r2SCAN+U run on AgCrF4 (P21/c) finished: rms displacement along one axis at 0 K (Ag) = 0.064 Å, rms displacement along one axis at 0 K (Cr) = 0.039 Å, rms displacement along one axis at 0 K (F) = 0.065 Å
r2SCAN run on orthorhombic Ca3 N3 Nb1 (Cmcm) finished: rms displacement along one axis at 0 K (Ca) = 0.049 Å, rms displacement along one axis at 0 K (Nb) = 0.034 Å, rms displacement along one axis at 0 K (N) = 0.062 Å
r2SCAN+rVV10 run on monoclinic Cs1 S2 V1 (C2/c) finished: rms displacement along one axis at 0 K (Cs) = 0.049 Å, rms displacement along one axis at 0 K (V) = 0.046 Å, rms displacement along one axis at 0 K (S) = 0.059 Å
r2SCAN+U run on triclinic Al1 Mn1 O3 (P-1) finished: rms displacement along one axis at 0 K (Mn) = 0.037 Å, rms displacement along one axis at 0 K (Al) = 0.042 Å, rms displacement along one axis at 0 K (O) = 0.050 Å
r2SCAN run on tetragonal Pd2 Si2 Sr1 (I4/mmm) finished: rms displacement along one axis at 0 K (Sr) = 0.040 Å, rms displacement along one axis at 0 K (Pd) = 0.041 Å, rms displacement along one axis at 0 K (Si) = 0.052 Å
r2SCAN run on trigonal Ir1 O6 Pd1 Sr1 (P-31c) finished: rms displacement along one axis at 0 K (Sr) = 0.042 Å, rms displacement along one axis at 0 K (Pd) = 0.031 Å, rms displacement along one axis at 0 K (Ir) = 0.028 Å, rms displacement along one axis at 0 K (O) = 0.057 Å
r2SCAN+U run on tetragonal Co1 Ge1 O4 Zn1 (P4122) finished: rms displacement along one axis at 0 K (Zn) = 0.040 Å, rms displacement along one axis at 0 K (Co) = 0.039 Å, rms displacement along one axis at 0 K (Ge) = 0.033 Å, rms displacement along one axis at 0 K (O) = 0.051 Å
r2SCAN+rVV10 run on cubic ordered GaSb0.25As0.75 (P-43m) finished: rms displacement along one axis at 0 K (Ga) = 0.044 Å, rms displacement along one axis at 0 K (Sb) = 0.037 Å, rms displacement along one axis at 0 K (As) = 0.041 Å
r2SCAN run on monoclinic Mg2 O8 Sn3 (C2/m) finished: rms displacement along one axis at 0 K (Mg) = 0.052 Å, rms displacement along one axis at 0 K (Sn) = 0.031 Å, rms displacement along one axis at 0 K (O) = 0.053 Å
r2SCAN+U+rVV10 run on monoclinic B2 Co1 F8 (C2/c) finished: rms displacement along one axis at 0 K (Co) = 0.051 Å, rms displacement along one axis at 0 K (B) = 0.061 Å, rms displacement along one axis at 0 K (F) = 0.069 Å
r2SCAN run on tetragonal Al1 Ba1 F1 O4 Sr2 (I4/mcm) finished: rms displacement along one axis at 0 K (Ba) = 0.036 Å, rms displacement along one axis at 0 K (Sr) = 0.038 Å, rms displacement along one axis at 0 K (Al) = 0.043 Å, rms displacement along one axis at 0 K (O) = 0.061 Å, rms displacement along one axis at 0 K (F) = 0.062 Å
r2SCAN+U run on ZnMn3O7 (R-3) finished: rms displacement along one axis at 0 K (Zn) = 0.041 Å, rms displacement along one axis at 0 K (Mn) = 0.035 Å, rms displacement along one axis at 0 K (O) = 0.051 Å
r2SCAN+rVV10 run on tetragonal As2 Ba4 S1 (I-42d) finished: rms displacement along one axis at 0 K (Ba) = 0.042 Å, rms displacement along one axis at 0 K (As) = 0.047 Å, rms displacement along one axis at 0 K (S) = 0.063 Å
r2SCAN run on tetragonal Bi2 Hf1 Ni4 Sb2 Zr2 (I-42m) finished: rms displacement along one axis at 0 K (Hf) = 0.029 Å, rms displacement along one axis at 0 K (Zr) = 0.034 Å, rms displacement along one axis at 0 K (Ni) = 0.041 Å, rms displacement along one axis at 0 K (Bi) = 0.030 Å, rms displacement along one axis at 0 K (Sb) = 0.034 Å
r2SCAN+U run on tetragonal Al1 Fe1 O6 Sr2 (P4/mmm) finished: rms displacement along one axis at 0 K (Sr) = 0.038 Å, rms displacement along one axis at 0 K (Fe) = 0.034 Å, rms displacement along one axis at 0 K (Al) = 0.045 Å, rms displacement along one axis at 0 K (O) = 0.057 Å
r2SCAN run on tetragonal Cl2 In2 O5 Ra3 (I4/mmm) finished: rms displacement along one axis at 0 K (Ra) = 0.034 Å, rms displacement along one axis at 0 K (In) = 0.033 Å, rms displacement along one axis at 0 K (O) = 0.065 Å, rms displacement along one axis at 0 K (Cl) = 0.059 Å
r2SCAN run on wurtzite BeSe (P63mc) finished: rms displacement along one axis at 0 K (Be) = 0.067 Å, rms displacement along one axis at 0 K (Se) = 0.038 Å
r2SCAN run on orthorhombic B2 Rh2 Sr1 (Fddd) finished: rms displacement along one axis at 0 K (Sr) = 0.041 Å, rms displacement along one axis at 0 K (Rh) = 0.032 Å, rms displacement along one axis at 0 K (B) = 0.061 Å
r2SCAN run on tetragonal Ag1 F5 Rb2 (P4/mmm) finished: rms displacement along one axis at 0 K (Rb) = 0.058 Å, rms displacement along one axis at 0 K (Ag) = 0.039 Å, rms displacement along one axis at 0 K (F) = 0.077 Å
r2SCAN run on trigonal As2 Cd1 O6 (P-31m) finished: rms displacement along one axis at 0 K (Cd) = 0.037 Å, rms displacement along one axis at 0 K (As) = 0.032 Å, rms displacement along one axis at 0 K (O) = 0.051 Å
r2SCAN run on rhombohedral H6 Li4 Os1 (R-3c) finished: rms displacement along one axis at 0 K (Li) = 0.098 Å, rms displacement along one axis at 0 K (Os) = 0.033 Å, rms displacement along one axis at 0 K (H) = 0.145 Å
r2SCAN+rVV10 run on K2NaInCl6 (P21/c) finished: rms displacement along one axis at 0 K (K) = 0.071 Å, rms displacement along one axis at 0 K (Na) = 0.072 Å, rms displacement along one axis at 0 K (In) = 0.042 Å, rms displacement along one axis at 0 K (Cl) = 0.066 Å
r2SCAN+rVV10 run on monoclinic Ba6 Pt1 S5 (C2/m) finished: rms displacement along one axis at 0 K (Ba) = 0.040 Å, rms displacement along one axis at 0 K (Pt) = 0.040 Å, rms displacement along one axis at 0 K (S) = 0.057 Å
r2SCAN run on rhombohedral Mg1 O6 Pd1 Sr3 (R-3c) finished: rms displacement along one axis at 0 K (Sr) = 0.038 Å, rms displacement along one axis at 0 K (Mg) = 0.051 Å, rms displacement along one axis at 0 K (Pd) = 0.029 Å, rms displacement along one axis at 0 K (O) = 0.057 Å